| crystal | space group | method | sizes of the largest moments within atomic spheres (Mn) [μB] |
|---|---|---|---|
| orthorhombic MnO4Zn3 | #31 | hybrid DFT (HSE06) | 4.08 |